Computed values

DFT-r2SCAN gives Sc4S3 (Cmmm, No. 65) a minimum scandium–sulfur bond distance d_min of 2.55 angstrom.

DFT-r2SCAN gives TiNiIrZn (I-4m2, No. 119) a minimum nickel–zinc bond distance d_min of 2.61 angstrom, a minimum titanium–iridium bond distance d_min of 2.61 angstrom and a minimum titanium–nickel bond distance d_min of 2.61 angstrom.

DFT-r2SCAN predicts that Li2Pd5Sn (I4/mmm, No. 139) has a minimum lithium–palladium bond distance d_min of 2.70 angstrom, a shortest Pd–Pd distance of 2.70 angstrom and a minimum palladium–tin bond distance d_min of 2.70 angstrom.

DFT-r2SCAN predicts that KBe2ScF8 (C2/m, No. 12) has a minimum beryllium–fluorine bond distance d_min of 1.47 angstrom, a minimum scandium–fluorine bond distance d_min of 2.00 angstrom and a minimum potassium–fluorine bond distance d_min of 2.72 angstrom.

r²SCAN+U gives MnCrO4 (manganese(II) chromate) (C2/m, No. 12) a minimum chromium–oxygen bond distance d_min of 1.62 angstrom and a minimum manganese–oxygen bond distance d_min of 2.05 angstrom.

DFT-r2SCAN predicts that La5PdAg2 (Pbam) has a minimum lanthanum–palladium bond distance d_min of 2.80 angstrom and a minimum lanthanum–silver bond distance d_min of 3.15 angstrom.

r²SCAN+rVV10 predicts that Ho6CoBi2 (P-62m) has a minimum holmium–cobalt bond distance d_min of 2.81 angstrom and a minimum holmium–bismuth bond distance d_min of 3.23 angstrom.

r²SCAN+rVV10 predicts that Rb2AuInI6 (P1, No. 1) has a minimum gold–iodine bond distance d_min of 2.56 angstrom, a minimum indium–iodine bond distance d_min of 2.72 angstrom and a minimum rubidium–iodine bond distance d_min of 3.55 angstrom.

DFT-r2SCAN gives CaZr3N4 (P63/mmc) a minimum zirconium–nitrogen bond distance d_min of 2.23 angstrom and a minimum calcium–nitrogen bond distance d_min of 2.48 angstrom.

DFT-r2SCAN predicts that LaGa2Sn (P4/mmm, No. 123) has a minimum gallium–tin bond distance d_min of 3.21 angstrom and a minimum lanthanum–gallium bond distance d_min of 3.21 angstrom.

DFT-r2SCAN predicts that BaPd3Ga2 (P6/mmm) has a minimum palladium–gallium bond distance d_min of 2.59 angstrom and a minimum barium–gallium bond distance d_min of 3.36 angstrom.

r²SCAN+rVV10 predicts that KTlWSe4 (P21/m, No. 11) has a minimum tungsten–selenium bond distance d_min of 2.31 angstrom, a minimum potassium–selenium bond distance d_min of 3.26 angstrom and a minimum thallium–selenium bond distance d_min of 3.29 angstrom.

DFT-r2SCAN gives Sc8AsP3Se4 (R-3m, No. 166) a minimum scandium–phosphorus bond distance d_min of 2.61 angstrom, a minimum scandium–arsenic bond distance d_min of 2.66 angstrom and a minimum scandium–selenium bond distance d_min of 2.76 angstrom.

DFT-r2SCAN gives Fr3FeH6 (Fm-3m, No. 225) a minimum iron–hydrogen bond distance d_min of 1.62 angstrom and a minimum francium–hydrogen bond distance d_min of 2.98 angstrom.

DFT-r2SCAN gives SmCu2O4 (C2/c, No. 15) a minimum copper–oxygen bond distance d_min of 1.84 angstrom and a minimum samarium–oxygen bond distance d_min of 2.41 angstrom.

DFT-r2SCAN predicts that AgSO4·H2O (P-1, No. 2) has a minimum hydrogen–oxygen bond distance d_min of 0.99 angstrom, a minimum sulfur–oxygen bond distance d_min of 1.46 angstrom and a minimum silver–oxygen bond distance d_min of 2.14 angstrom.

r²SCAN+U gives ErMn2O5 (Pbam) a minimum manganese–oxygen bond distance d_min of 1.86 angstrom and a minimum erbium–oxygen bond distance d_min of 2.30 angstrom.

DFT-r2SCAN predicts that MnNi7Sb2As2 (I4/mmm) has a minimum nickel–arsenic bond distance d_min of 2.30 angstrom, a minimum manganese–nickel bond distance d_min of 2.53 angstrom, a shortest Ni–Ni distance of 2.53 angstrom and a minimum nickel–antimony bond distance d_min of 2.58 angstrom.

DFT-r2SCAN predicts that Rb3KMo2O8 (P-3m1, No. 164) has a minimum molybdenum–oxygen bond distance d_min of 1.75 angstrom, a minimum potassium–oxygen bond distance d_min of 2.64 angstrom and a minimum rubidium–oxygen bond distance d_min of 2.68 angstrom.

DFT-r2SCAN gives Y2MgPd9 (P4/mmm, No. 123) a minimum magnesium–palladium bond distance d_min of 2.77 angstrom, a shortest Pd–Pd distance of 2.77 angstrom and a minimum yttrium–palladium bond distance d_min of 2.87 angstrom.

DFT-r2SCAN gives Sc3IrIn2Al3 (P-62m) a minimum iridium–aluminum bond distance d_min of 2.62 angstrom, a minimum indium–aluminum bond distance d_min of 2.76 angstrom and a minimum scandium–iridium bond distance d_min of 2.76 angstrom.

r²SCAN+U gives MgGe4V2O12 (P1, No. 1) a minimum germanium–oxygen bond distance d_min of 1.72 angstrom, a minimum vanadium–oxygen bond distance d_min of 1.89 angstrom and a minimum magnesium–oxygen bond distance d_min of 2.10 angstrom.

r²SCAN+rVV10 gives Ba4SnSb4 (P42/nmc, No. 137) a minimum tin–antimony bond distance d_min of 2.83 angstrom and a minimum barium–tin bond distance d_min of 3.50 angstrom.

DFT-r2SCAN predicts that Heusler YAu2In has a minimum gold–indium bond distance d_min of 3.01 angstrom and a minimum yttrium–gold bond distance d_min of 3.01 angstrom.

DFT-r2SCAN predicts that Zr6In5Ga (Immm) has a minimum zirconium–gallium bond distance d_min of 2.99 angstrom, a minimum zirconium–indium bond distance d_min of 3.05 angstrom and a shortest In–In distance of 3.07 angstrom.

DFT-r2SCAN predicts that WPd9Cu2 (P4/mmm, No. 123) has a minimum palladium–copper bond distance d_min of 2.69 angstrom, a shortest Pd–Pd distance of 2.71 angstrom and a minimum tungsten–palladium bond distance d_min of 2.71 angstrom.

DFT-r2SCAN predicts that Ca2NiPd4Ge3 (P-4m2) has a minimum palladium–germanium bond distance d_min of 2.43 angstrom, a minimum nickel–palladium bond distance d_min of 2.51 angstrom and a minimum calcium–palladium bond distance d_min of 3.13 angstrom.

r²SCAN+rVV10 gives C13H17BCl2N2 (Cc, No. 9) a minimum carbon–hydrogen bond distance d_min of 1.08 angstrom, a minimum carbon–nitrogen bond distance d_min of 1.35 angstrom, a shortest C–C distance of 1.36 angstrom, a minimum carbon–boron bond distance d_min of 1.60 angstrom and a minimum boron–chlorine bond distance d_min of 1.92 angstrom.

DFT-r2SCAN predicts that Y2Ni3Ge4 (Cmce, No. 64) has a minimum nickel–germanium bond distance d_min of 2.39 angstrom and a minimum yttrium–germanium bond distance d_min of 2.94 angstrom.

r²SCAN+U gives Tl2VF6 (C2/m) a minimum vanadium–fluorine bond distance d_min of 1.81 angstrom and a minimum thallium–fluorine bond distance d_min of 2.92 angstrom.

DFT-r2SCAN gives PrNi2Sb2 (I4/mmm, No. 139) a minimum nickel–antimony bond distance d_min of 2.49 angstrom and a minimum praseodymium–antimony bond distance d_min of 3.41 angstrom.

DFT-r2SCAN predicts that SrLuIO6 (P-31c, No. 163) has a minimum iodine–oxygen bond distance d_min of 1.89 angstrom, a minimum lutetium–oxygen bond distance d_min of 2.22 angstrom and a minimum strontium–oxygen bond distance d_min of 2.55 angstrom.